{"formula": "rhombohedral Bi₂GeTe₄(0001)/hexagonal Si₃N₄(101̄0)", "xc": "r2SCAN+rVV10 with HSE06 band edges", "VBO (Bi₂GeTe₄ − Si₃N₄) [eV]": 1.31}
{"formula": "I4/mmm Ba2HfS4(001) on C2/c BiVO4(010)", "xc": "r2SCAN+rVV10 with HSE06 band edges", "VBO (Ba₂HfS₄ − BiVO₄) [eV]": 1.15, "CBO (Ba₂HfS₄ − BiVO₄) [eV]": -0.370}
{"formula": "hexagonal K₃P(101̄0)/rhombohedral CdCl₂(0001)", "xc": "r2SCAN+rVV10 with HSE06 band edges", "VBO (K₃P − CdCl₂) [eV]": 4.34, "CBO (K₃P − CdCl₂) [eV]": 0.35}
{"formula": "cubic KF(100)/cubic Si(100)", "xc": "r2SCAN+rVV10 with HSE06 band edges", "VBO (KF − Si) [eV]": -6.45, "CBO (KF − Si) [eV]": 0.839}
{"formula": "Pm-3m BaSnO3(110) on P-4m2 AlGaAs2(100) [zincblende (110)]", "xc": "r2SCAN+rVV10 with HSE06 band edges", "VBO (BaSnO₃ − AlGaAs₂) [eV]": -3.28, "CBO (BaSnO₃ − AlGaAs₂) [eV]": -2.44}
{"formula": "cubic CdS(110)/cubic CuBr(110)", "xc": "HSE06", "remark": "not checked against measurements", "VBO (CdS − CuBr) [eV]": -1.09, "CBO (CdS − CuBr) [eV]": -1.16}
{"formula": "rhombohedral BaTiO₃(112̄0)/orthorhombic ScAlO₃(100)", "xc": "r2SCAN+rVV10 with HSE06 band edges", "VBO (BaTiO₃ − ScAlO₃) [eV]": 0.75, "CBO (BaTiO₃ − ScAlO₃) [eV]": -2.11}
{"formula": "Pmc21 AlGaN2(010) [wurtzite (10-10)] on R-3c IrF3(10-11)", "xc": "r2SCAN+rVV10 with HSE06 band edges", "VBO (AlGaN₂ − IrF₃) [eV]": -0.25, "CBO (AlGaN₂ − IrF₃) [eV]": 0.91}
{"formula": "orthorhombic DyCl₃(001)/orthorhombic Al₂TiO₅(023)", "xc": "r2SCAN+rVV10 with HSE06 band edges", "remark": "4f levels left out", "VBO (DyCl₃ − Al₂TiO₅) [eV]": 0.517, "CBO (DyCl₃ − Al₂TiO₅) [eV]": 0.580}
{"formula": "rhombohedral GeSb₂Te₄(0001)/tetragonal AgInSe₂(101)", "xc": "r2SCAN+rVV10 with HSE06 band edges", "VBO (GeSb₂Te₄ − AgInSe₂) [eV]": 0.95}
{"formula": "tetragonal ThOTe(001)/cubic BaSnO₃(100)", "xc": "r2SCAN+rVV10 with HSE06 band edges", "VBO (ThOTe − BaSnO₃) [eV]": 0.465, "CBO (ThOTe − BaSnO₃) [eV]": -1.58}
{"formula": "F-43m AlAs(100) on I-42d ZnSiAs2(100), fit 4", "xc": "r2SCAN+rVV10 with HSE06 band edges", "remark": "not checked against measurements", "VBO (AlAs − ZnSiAs₂) [eV]": -0.43, "CBO (AlAs − ZnSiAs₂) [eV]": -0.15}
{"formula": "cubic SiGe(110)/tetragonal ThOSe(001)", "xc": "r2SCAN+rVV10 with HSE06 band edges", "VBO (SiGe − ThOSe) [eV]": 1.49, "CBO (SiGe − ThOSe) [eV]": 1.19}
{"formula": "rhombohedral InSe(0001)/tetragonal CaCrO₄(100)", "xc": "r2SCAN+rVV10 with HSE06 band edges", "VBO (InSe − CaCrO₄) [eV]": 2.80, "CBO (InSe − CaCrO₄) [eV]": 0.364}
{"formula": "hexagonal AlN(112̄0)/HfO₂(010) [Pbca]", "xc": "r2SCAN+rVV10 with HSE06 band edges", "VBO (AlN − HfO₂) [eV]": 0.94, "CBO (AlN − HfO₂) [eV]": 0.58}
{"formula": "cubic CaO(100)/cubic Si(100)", "xc": "r2SCAN+rVV10 with HSE06 band edges", "VBO (CaO − Si) [eV]": -3.29, "CBO (CaO − Si) [eV]": 0.905}
{"formula": "cubic BeTe(110)/tetragonal InGaP₂(112) [zincblende (110)]", "xc": "r2SCAN+rVV10 with dielectric-dependent hybrid r2SCAN band edges", "remark": "not checked against measurements", "VBO (BeTe − InGaP₂) [eV]": 0.06, "CBO (BeTe − InGaP₂) [eV]": 0.89}
{"formula": "cubic Lu₂Ti₂O₇(100)/tetragonal HfO₂(001)", "xc": "r2SCAN+rVV10 with HSE06 band edges", "VBO (Lu₂Ti₂O₇ − HfO₂) [eV]": -0.42, "CBO (Lu₂Ti₂O₇ − HfO₂) [eV]": -2.46}
{"formula": "tetragonal CuInS₂(103)/tetragonal CuAlSe₂(103), coincidence cell 4", "xc": "r2SCAN+rVV10 with HSE06 band edges", "remark": "not checked against measurements", "VBO (CuInS₂ − CuAlSe₂) [eV]": 0.01, "CBO (CuInS₂ − CuAlSe₂) [eV]": -1.11}
{"formula": "cubic K₃AuO(110)/tetragonal Ba₂ZrS₄(001)", "xc": "r2SCAN+rVV10 with HSE06 band edges", "VBO (K₃AuO − Ba₂ZrS₄) [eV]": -0.19, "CBO (K₃AuO − Ba₂ZrS₄) [eV]": -0.15}
{"formula": "P42/mnm TiO2(101) on P63/mmc WS2(0001)", "xc": "r2SCAN+rVV10 with HSE06 band edges", "VBO (TiO₂ − WS₂) [eV]": -1.73, "CBO (TiO₂ − WS₂) [eV]": 0.139}
{"formula": "cubic GeTe(110)/tetragonal CuInS₂(101)", "xc": "r2SCAN+rVV10 with HSE06 band edges", "VBO (GeTe − CuInS₂) [eV]": 0.753, "CBO (GeTe − CuInS₂) [eV]": -0.154}
{"formula": "tetragonal BaCu₂O₂(100)/orthorhombic Zn₂PN₃(100)", "xc": "r2SCAN+rVV10 with HSE06 band edges", "VBO (BaCu₂O₂ − Zn₂PN₃) [eV]": 0.11, "CBO (BaCu₂O₂ − Zn₂PN₃) [eV]": -1.52}
{"formula": "P42/mnm MgF2(110) on Pm-3m SrTiO3(100)", "xc": "r2SCAN+rVV10 with HSE06 band edges", "VBO (MgF₂ − SrTiO₃) [eV]": -3.35, "CBO (MgF₂ − SrTiO₃) [eV]": 2.95}
{"formula": "Fd-3m Ca2Ta2O7(110) on F-43m LuNiSb(110)", "xc": "r2SCAN+rVV10 with HSE06 band edges", "VBO (Ca₂Ta₂O₇ − LuNiSb) [eV]": -2.63, "CBO (Ca₂Ta₂O₇ − LuNiSb) [eV]": 0.74}
{"formula": "cubic GaP(100)/tetragonal HfO₂(001)", "xc": "r2SCAN+rVV10 with HSE06 band edges", "VBO (GaP − HfO₂) [eV]": 4.07, "CBO (GaP − HfO₂) [eV]": -0.02}
{"formula": "orthorhombic OsAs₂(010)/cubic Cu₂O(111)", "xc": "r2SCAN+rVV10 with HSE06 band edges", "VBO (OsAs₂ − Cu₂O) [eV]": 0.170, "CBO (OsAs₂ − Cu₂O) [eV]": -0.528}
{"formula": "rhombohedral Ge₄As₂Te₇(0001)/rhombohedral Sr₃V₂O₈(0001)", "xc": "r2SCAN+rVV10 with HSE06 band edges", "VBO (Ge₄As₂Te₇ − Sr₃V₂O₈) [eV]": 1.34}
{"formula": "tetragonal SnO₂(100)/tetragonal CuInSe₂(110)", "xc": "r2SCAN+rVV10 with HSE06 band edges", "VBO (SnO₂ − CuInSe₂) [eV]": -2.37, "CBO (SnO₂ − CuInSe₂) [eV]": -0.255, "measured": "the interface of SnO2 with CuInSe2: valence band offset = 2.6 eV (in size, core-level XPS)"}
{"formula": "cubic Mg₃NF₃(100)/rhombohedral RbSmS₂(0001)", "xc": "r2SCAN+rVV10 with HSE06 band edges", "remark": "4f levels left out", "VBO (Mg₃NF₃ − RbSmS₂) [eV]": -1.85, "CBO (Mg₃NF₃ − RbSmS₂) [eV]": 0.54}
{"formula": "P63/mmc InGaO3(0001) on P-4m2 Si3Ge(110) [diamond structure (100)]", "xc": "r2SCAN+rVV10 with HSE06 band edges", "VBO (InGaO₃ − Si₃Ge) [eV]": -3.79, "CBO (InGaO₃ − Si₃Ge) [eV]": -1.32}
{"formula": "cubic AgI(110)/tetragonal HgCdTe₂(112) [zincblende (110)], coincidence cell 3", "xc": "r2SCAN+rVV10 with HSE06 band edges", "remark": "not checked against measurements", "VBO (AgI − HgCdTe₂) [eV]": -0.41, "CBO (AgI − HgCdTe₂) [eV]": 1.44}